When Ba2NbO3N in Imm2 is calculated with r²SCAN, the volume of the unit cell is 232.7 Å³ and the number of atoms in the cell is 14.
We ran GGA-PBEsol on Zr8SeS3 in Imm2 and found that its volume of the unit cell is 482.1 Å³, its number of formula units Z is 2 and its volume per atom is 20.09 Å³.
When tetragonal MgCu$_2$ in I4/mmm is calculated with vdW-DF-C09, the volume of the unit cell (6 atoms) is 81.99 Å³ and the volume per atom is 13.66 Å³.
When RuNi3Si2 in Pmc21 is calculated with PET-OMat-S (machine-learned potential), the volume of the unit cell is 140.7 Å³ and the number of formula units Z is 2.
When CuMgSe2 in R3m is calculated with PET-OMat-S (machine-learned potential), the volume of the unit cell (hexagonal axes, 12 atoms) is 285.2 Å³ and the volume per atom is 23.77 Å³.
We ran PET-OMAD-S (machine-learned potential) on trigonal Mg$_2$PI in P3m1 and found that its volume of the unit cell (Z = 1) is 118.1 Å³ and its volume per atom is 29.52 Å³.
When monoclinic CdCN$_2$ in C2/m is calculated with PET-OMAD-S (machine-learned potential), the volume of the unit cell is 104.4 Å³ and the number of atoms in the cell is 8.
When tetragonal RhCuZn$_2$ in P4/mmm is calculated with r²SCAN, the volume of the unit cell (Z = 1) is 51.56 Å³.
When monoclinic SnSi$_5$Ge$_6$ in Cm is calculated with GFN1-xTB (tight binding), the volume of the unit cell (Z = 2) is 570.8 Å³ and the volume per atom is 23.78 Å³.
When CrB-type ZrPd is calculated with r²SCAN, the volume of the unit cell (8 atoms) is 152.2 Å³.
We ran GGA-PBE on hexagonal NbP in P$\bar{6}$m2 and found that its volume of the unit cell is 32.05 Å³ and its number of atoms in the cell is 2.
We ran r2SCAN+rVV10 on monoclinic Sn$_2$MoO$_4$ in P2$_1$/c and found that its volume of the unit cell (28 atoms) is 441.3 Å³ and its volume per atom is 15.76 Å³.
We ran PBE+D3(BJ) on trigonal W$_2$S$_3$Se in P3m1 and found that its volume of the unit cell is 107.9 Å³, its number of atoms in the cell is 6 and its volume per atom is 17.99 Å³.
When orthorhombic Ti$_2$WAu in Ama2 is calculated with r²SCAN, the volume of the unit cell is 258.8 Å³ and the number of atoms in the cell is 16.
When rhombohedral Sr$_4$VRe$_2$O$_{12}$ in R$\bar{3}$ is calculated with PBE+U, the volume of the unit cell (hexagonal axes, Z = 3) is 738.7 Å³.
We ran r²SCAN on orthorhombic Zr$_2$Sn$_3$Si in Pmma and found that its volume of the unit cell (12 atoms) is 259.6 Å³.
When orthorhombic VMoN$_2$ in Pmm2 is calculated with PET-MAD-S 1.6 (machine-learned potential), the volume of the unit cell is 37.29 Å³ and the number of formula units Z is 1.
When cubic CaCu$_6$O$_8$ in Fm$\bar{3}$m is calculated with r²SCAN, the volume of the unit cell is 767.4 Å³, the number of atoms in the cell is 60 and the volume per atom is 12.79 Å³.
When Ba3UO6 in R-3 is calculated with r2SCAN+rVV10, the volume of the unit cell (hexagonal axes, 60 atoms) is 1196 Å³.
We ran GGA-PBE on hexagonal Ti$_2$SeS in P$\bar{6}$m2 and found that its volume of the unit cell is 64.04 Å³, its number of formula units Z is 1 and its volume per atom is 16.01 Å³.
We ran r²SCAN on rhombohedral ScTiN$_2$ in R$\bar{3}$m and found that its volume of the unit cell (hexagonal axes) is 123.5 Å³ and its number of formula units Z is 3.
We ran r²SCAN on orthorhombic YNiSi$_2$ in Cmcm and found that its volume of the unit cell (16 atoms) is 258.2 Å³.
When TiMo2Zr6N3 in C2/m is calculated with N12, the volume of the unit cell (24 atoms) is 391.7 Å³.
We ran mBEEF on cubic ZnSn$_2$ in Fm$\bar{3}$m and found that its volume of the unit cell is 296.9 Å³, its number of atoms in the cell is 12 and its volume per atom is 24.74 Å³.